Calculated properties

According to GGA-PBE, Y₂Mn₆Fe₁₁ (space group R-3m) has a cell volume V (hexagonal axes, Z = 3) of 730.7 Å³ and a volume per atom of 12.82 Å³. At the rev-vdW-DF2 level, Ge₈Se₅S₃ (space group Cm) shows a cell volume of 801.5 Å³, a number of formula units Z of 2 and a volume per atom of 25.05 Å³. According to GGA-PBEsol, Nb5As4 (space group I4/m) has a unit-cell volume (Z = 2) of 328.3 Å³. At the r²SCAN+rVV10 level, LiTlBr4 (space group I-4) shows a cell volume (Z = 2) of 376.0 Å³.